First-principles data

Task: estimate the HSE06 result for Be substituting for B (BeB) in CoBO3 (R-3c).
Answer: transition level above valence band (+1/0) 0.28 eV, transition level below conduction band (+1/0) 2.99 eV, transition level above valence band (0/-1) 0.97 eV and transition level below conduction band (0/-1) 2.30 eV

Q: What does HSE12s give for GaSc3N3As (P3m1) (remark: without LO-TO splitting)?
A: The highest zone-center phonon is 674 cm-1.

Q: What does r2SCAN+rVV10 give for the (121) surface of Cu2(OH)3Cl (P21/m) (ending in 3 O over H3Cl, from the bulk band edges)?
A: The surface electron affinity is 4.81 eV.

Task: estimate the LDA result for Sn3SeTe2 (P-3m1) (P3m1 ordering, 17% unlike pairs) (remark: doubtful: it includes the strain energy of another functional's geometry).
Answer: energy relative to the P-3m1 order with 33% unlike pairs 1.214 meV/atom

Task: estimate the HSE06 result for Sr4Ta2O9 (P63/m).
Answer: theoretical smallest direct gap 6.049 eV

Task: estimate the r2SCAN+rVV10 result for C22H24CuN4O4 (P-1).
Answer: energy above hull 148 meV/atom, cohesive energy 4.95 eV/atom and density 1.57 g/cm³

Task: estimate the r2SCAN+rVV10 result for Y5Fe2Te2 (Cmcm).
Answer: magnetic moment 0.00 μB/atom

Q: What does r2SCAN+rVV10 give for VBr4F6 (P21/c)?
A: The mean Bader charge (V) is 2.62 e, the mean Bader charge (Br) is 0.24 e and the mean Bader charge (F) is -0.60 e.

Task: estimate the r2SCAN+rVV10 with HSE06 band edges result for a vacant S site (VS) in RbSbS2 (P-1) (2i site at (0.33, 0.98, 0.37), under the growth conditions most favorable for the defect) (remark: further charges may be stable).
Answer: formation energy with Fermi level at valence band top (charge +2) -0.99 eV, formation energy with Fermi level at valence band top (charge +1) -0.13 eV and formation energy with Fermi level at valence band top (charge 0) 0.89 eV

Task: estimate the r²SCAN result for Y4C2F (Imma).
Answer: bulk modulus 84 GPa

Q: What does r²SCAN give for IrPt3Sb8 (R-3)?
A: The interband ε2 (3 eV) is 23 and the interband ε2 (5 eV) is 9.3.

Q: What does r²SCAN give for ScMo2O7F (P2/c) (at 600 kelvin)?
A: The lattice thermal conductivity within one 100 nm grain (a) is 3.1 W/(m K), the lattice thermal conductivity within one 100 nm grain (b) is 2.0 W/(m K) and the lattice thermal conductivity within one 100 nm grain (c) is 2.9 W/(m K).

Q: What does r²SCAN give for La2Fe2O5S2 (C2/m)?
A: The field gradient Vzz (La) is 6.53 ×10²¹ V/m², the field gradient's asymmetry (La) is 0.82, the quadrupole coupling size (La) is 32.5 MHz, the highest NQR line (La) is 6.47 MHz, the field gradient Vzz (Fe) is -5.65 ×10²¹ V/m² and the field gradient's asymmetry (Fe) is 0.03.

Q: What does r2SCAN + SOC give for Cu2ZrTeSeS (C2/m) (remark: The undoped crystal's own electrons and holes change the coefficient by 10 μV/K or more up to 10¹⁹ per cm³ at 600 K and up to 10¹⁹ at 900 K, and the second set's often at heavier doping and lower temperature too. Those values hang on the gap, and on giving electrons and holes the same relaxation time. r2SCAN usually makes a gap too narrow. HSE06 gives these bands a gap of 0.70 eV)?
A: The undoped Seebeck coefficient with scattering by density of states (300 K) is 432 μV/K, the undoped Seebeck coefficient with scattering by density of states (600 K) is 266 μV/K and the undoped Seebeck coefficient with scattering by density of states (900 K) is 203 μV/K.

Q: What does r²SCAN give for CuBC4N4 (P-43m) (-2.4% biaxial strain in the (001) plane)?
A: The volume is 15.5 Å³/atom.

Task: estimate the HSE06 + SOC result for InSbTe3 (R3m).
Answer: undoped Seebeck coefficient (a, 300 K) -61 μV/K, undoped Seebeck coefficient (a, 600 K) -71 μV/K, undoped Seebeck coefficient (a, 900 K) -58 μV/K, undoped Seebeck coefficient (c, 300 K) -144 μV/K, undoped Seebeck coefficient (c, 600 K) -142 μV/K and undoped Seebeck coefficient (c, 900 K) -140 μV/K

Q: What does r2SCAN + SOC give for C18H14N2O5 (Cmc21)?
A: The valence spin splitting is 0.00 meV and the conduction spin splitting is 0.00 meV.

Q: What does r²SCAN give for CrRu3B8 (P-6m2) (spin-orbit: if heavy)?
A: The logarithmic mean energy of the phonons that couple in r2SCAN, with any correction for spin-orbit coupling is 37.1 meV and the product of λ and the phonons' mean square energy in r2SCAN, with any correction for spin-orbit coupling is 613 meV².

Task: estimate the r2SCAN+U+rVV10 result for KTl2MnBr6 (P-1).
Answer: energy above hull 94 meV/atom, density 5.01 g/cm³ and formation energy with spin-orbit coupling -1.068 eV/atom

Q: What does r2SCAN+rVV10 give for C5H4AgF3N2O3S (C2/c)?
A: The hole mass (along b) is 1.9 m_e and the hole mass (along c) is 25 m_e.

Q: What does r2SCAN+rVV10 give for Al3Sc(111) on Ti5Si3(10−10) (Mn5Si3 structure)?
A: The work of separation is 2.71 J/m², the work of adhesion (at most twice the metal's surface energy) is 2.71 J/m², the contact angle is 36 degrees and the spacing is 1.92 Å.

Task: estimate the r²SCAN result for KLiPO3F·H2O (P21/c) (at 300 kelvin).
Answer: median speed (heat carriers) 2.3 km/s

Task: estimate the r2SCAN+U result for NdCrO3 (Pnma) (remark: 4f levels left out; 4f moments left out).
Answer: gap slope with pressure 6.2 meV/GPa, theoretical gap slope with log volume -1.19 eV, log moment slope with log volume 0.25 and hydrostatic bulk modulus 192 GPa

Task: estimate the r²SCAN result for paraelectric LiTaO3 (remark: has imaginary modes).
Answer: electronic permittivity 4.90, refractive index 2.21, birefringence 0.087, reflectance below the gap 0.142, electronic polarisability 7.15 Å³ per formula unit and highest polar longitudinal frequency 840 cm-1
Measurements on LiTaO3 (R3c) find an electronic permittivity of 4.527 (single crystal, along c, 300 K, polarized infrared reflectivity), a refractive index of 2.18 and a size of the birefringence of 0.006 (single crystal, at 589 nm).

Task: estimate the r²SCAN result for ZnZr6S4 (Cmcm).
Answer: volume 18.8 Å³/atom

Task: estimate the r2SCAN+rVV10 result for the (100) surface of Ba2SnTe2S2 (P21/m) (ending in Te over Te and Sn).
Answer: outer atoms move out from slab middle (Te) 0.03 Å

Q: What does r²SCAN give for CoMnN2 (R3m)?
A: The mean spins with what they induce (Co) is 2.29 μB and the mean spins with what they induce (Mn) is 2.29 μB.

Task: estimate the rSCAN result for Ag2Al (Fm-3m).
Answer: volume 18.9 Å³/atom

Task: estimate the r²SCAN result for Cs2RbPa2O7 (I4/mmm).
Answer: plasma frequency 1.56 eV, rms Fermi velocity 1.95 ×10⁵ m/s, resistivity times mean free path 42.5 ×10⁻¹⁶ Ω m², lowest plasma frequency 0.67 eV, highest plasma frequency 1.85 eV and resistivity times mean free path along best axis 30.8 ×10⁻¹⁶ Ω m²

Task: estimate the r2SCAN+U+rVV10 result for K2LiCu2Cl6 (C2/m).
Answer: site moments (Cu) 0.29 μB

Q: What does r2SCAN+rVV10 give for PbBi6PtI12 (R-3)?
A: The shear modulus is 7.4 GPa, the Young's modulus is 18.8 GPa, the Poisson ratio is 0.28, the density is 6.53 g/cm³, the hydrostatic bulk modulus is 14.2 GPa and the universal anisotropy index is 1.8.

Task: estimate the r²SCAN result for Mg3HfTi5O3N6 (C2/m).
Answer: work function of the lowest termination of the easiest face 1.43 eV